Computed values

K2MgCrF6 (I4/mmm); r²SCAN + SOC; orbital moment μ<sub>L</sub> of Cr for spins parallel to the c axis -0.034 μ_B
KMoO3F (P21/m); DFT (r2SCAN); average K Bader charge 0.90 e; average Mo Bader charge 2.83 e; average O Bader charge -0.98 e; average F Bader charge -0.78 e
Cu<sub>5</sub>(NH<sub>3</sub>)<sub>4</sub>(CN)<sub>6</sub> (P2<sub>1</sub>/c); r²SCAN+rVV10 shifted to the HSE06 gap; principal refractive index at 589 nm (axis inclined 27° to c) 1.70; index of refraction at 58° to the a-axis for a wavelength of 589 nm 1.88; refractive index for 589 nm light polarised parallel to the b-axis 2.01
TcPoF<sub>6</sub> (C2/m); r²SCAN+rVV10; V/N 15.5 Å³/atom